Computed values

r²SCAN+rVV10 predicts that As2Ba6ClI3 [C2/m] has an energy above hull of 6 meV/atom, a cohesive energy of 3.91 eV/atom, a states at Fermi level of 0.39 per eV per atom, an unenhanced Sommerfeld coefficient of 11.0 mJ/(mol K²), a density of 4.92 g/cm³ and a formation energy with spin-orbit coupling of -1.813 eV/atom.

In experiments on Ni5Si2 (hexagonal, P321), the density is 7.58 g/cm³. r2SCAN predicts that Ni5Si2 [C2/c] has an energy above hull of 84 meV/atom, a cohesive energy of 5.05 eV/atom, a states at Fermi level of 0.48 per eV per atom, an unenhanced Sommerfeld coefficient of 7.91 mJ/(mol K²) and a density of 7.61 g/cm³.